[r2SCAN] Cr3Te2S2 (#12): magnetisation = 0.77 T, spin polarisation at Fermi level = 100 %
[r2SCAN] CoZn3 intermetallic (#139): density = 8.33 g/cm³, energy above competing phases = 34 meV/atom, cohesive energy = 2.32 eV/atom, states at Fermi level = 0.13 per eV per atom
[r2SCAN] TmRh3B (Pm-3m): states at the Fermi level = 0.62 per eV per atom
[HSE06] wurtzite-derived beryllium silicon nitride, C_{N}, Wyckoff site 4a, x = 0.08, y = 0.62, z = 0.37: transition level above valence band (+1/0) = 0.67 eV, transition level below conduction band (+1/0) = 5.83 eV, transition level above valence band (0/-1) = 2.04 eV, transition level below conduction band (0/-1) = 4.47 eV
[r2SCAN] La2Ir4AuGe3 (lanthanum iridium gold germanide) (#115): mean Bader charge (La) = 1.67 e, mean Bader charge (Ir) = -0.95 e, mean Bader charge (Au) = -0.46 e, mean Bader charge (Ge) = 0.30 e
[r2SCAN's bands fitted to HSE06's (with spin-orbit coupling)] MoW3Hg2Se6S2 (#164), temperature: 600, bands: hse06, carriers: electrons, doping: 19: band gap of the bands used, in HSE06 with spin-orbit coupling = 0.67 eV
[r2SCAN] MgMoB4 (magnesium molybdenum boride) (#191): permittivity at 633 nm (ε1) = -3.1, permittivity at 633 nm (ε2) = 14
[r2SCAN] Hf2Pd2Zn3 intermetallic (#12): reflectance (450 nm) = 48 %, reflectance (550 nm) = 52 %, reflectance (633 nm) = 58 %, reflectance (650 nm) = 59 %
[r2SCAN+rVV10] Cs2LiRuCl6 (P-3m1): rms displacement at 298 K (Cs, c) = 0.173 Å, rms displacement at 298 K (Cs, perpendicular to c) = 0.146 Å, rms displacement at 298 K (Li, c) = 0.144 Å, rms displacement at 298 K (Li, perpendicular to c) = 0.188 Å, rms displacement at 298 K (Ru, c) = 0.112 Å, rms displacement at 298 K (Ru, perpendicular to c) = 0.115 Å
[r2SCAN+U] Al2MnTeO8 (#65): elastic constant (C44) = 157 GPa, elastic constant (C55) = 144 GPa, elastic constant (C66) = 64.6 GPa
[r2SCAN+U] BiMoO3 (R3c): largest atomic moment = 1.71 μB, magnetisation = 0.00 T, lead of parallel spins over the best other order = -15 meV per magnetic atom
[r2SCAN] Rh3NiGa2 (P-3m1), -2% uniaxial strain along [1-100]: lattice constant a = 4.154 Å, lattice constant c = 5.187 Å, density = 10.71 g/cm³, mean distance to the nearest neighbour = 2.523 Å, shortest distance from Rh to its first shell of neighbours = 2.503 Å, longest distance from Rh to its first shell of neighbours = 3.039 Å
[r2SCAN+rVV10 with HSE06 band edges] CuPd(110)/Sn-terminated CaSnO3(010) (orthorhombic perovskite structure): electron barrier = 1.60 eV
[r2SCAN] Y4MnN5 (P3m1): volume = 13.9 Å³/atom
[r2SCAN] HfO2/3C-SiC gate stack (remark: a learned potential made the glass; this method failed its lab check): insulator density = 8.912 g/cm³, insulator's optical permittivity = 4.128
[r2SCAN] ordered Ba0.5Sr0.5F2 (#141): net magnetic moment = 0.00 μB/atom
[r2SCAN+rVV10] BAs(111)B covered by hexagonal La(0001), coincidence cell 2 (remark: this method failed a lab check: work of separation): work of separation = 2.61 J/m²
[r2SCAN] Ta6S (tantalum sulfide) (#2), (001)-oriented surface, TaS termination above Ta: surface energy = 1.90 J/m2
[r2SCAN + SOC] ZrCrFe intermetallic (#12): spin magnetisation = 0.45 T
[r2SCAN+rVV10] CdBiO2Br (#11): electrons per atom (filled shells, O 2p) = 5.1, band centre from the valence band top (filled shells, O 2p) = -2.35 eV, electrons per atom (filled shells, Br 4p) = 5.6, band centre from the valence band top (filled shells, Br 4p) = -1.82 eV
[r2SCAN] Ag16Cu8OsO32P7 (#1) (remark: the magnetic order is undecided): largest atomic moment = 0.27 μB, magnetisation = 0.01 T, lead of parallel spins over the best other order = 0.0 meV per magnetic atom
[HSE06] BaCrS2 (barium chromium sulfide) (#129), (100)-oriented surface, 6.8 Å thick layer: net magnetic moment = 1.00 μB/atom
[r2SCAN+U] Ruddlesden-Popper Fe2Sr3O6, calculated at 300 K: lattice thermal conductivity within one 100 nm grain (a) = 4.4 W/(m K), lattice thermal conductivity within one 100 nm grain (b) = 4.4 W/(m K), lattice thermal conductivity within one 100 nm grain (c) = 2.8 W/(m K)
[HSE06] thiospinel Cr4FeCuS8: computed least direct gap = 1.48 eV
[r2SCAN+rVV10] CoGa3(100) covered by Hf(10-10): work of separation = 3.60 J/m², shortest distance across = 2.42 Å, contact potential = -0.512 eV
[r2SCAN+U shifted to the HSE06 gap] MnFe3V2P6O24 (#1): onset of direct absorption at 1 per μm = 3.19 eV, computed onset above band gap = 0.12 eV, onset of direct absorption at 10 per μm = 3.98 eV, direct absorption at 589 nm = 0.00 per μm, efficiency of an ideal solar cell 0.5 μm thick by direct absorption = 1.1 %
[r2SCAN] LaInGa2O6 (lanthanum indium gallium oxide) (#60): density = 6.16 g/cm³, energy above competing phases = 31 meV/atom, cohesive energy = 5.36 eV/atom
[r2SCAN] Ti3TaN (C2/m): mean Bader basin volume (Ti) = 12.0 Å³, mean Bader basin volume (Ta) = 25.7 Å³, mean Bader basin volume (N) = 11.8 Å³
[HSE06] Al3O3N (#166), Mg_{Al}, Wyckoff site 3a, x = 0, y = 0, z = 0 (remark: further charges may be stable): transition level above valence band (0/-1) = 0.68 eV, transition level below conduction band (0/-1) = 5.17 eV
[HSE06] KNaFeO3 (potassium sodium iron oxide) (#15): computed least direct gap = 2.48 eV
[HSE06] ordered Mg0.5Zn0.5Se (#122), Mg 2p3/2 core level: binding energy from the valence band top = 48.97 eV
[r2SCAN] CsCdP (cesium cadmium phosphide) (#129): net magnetic moment = 0.00 μB/atom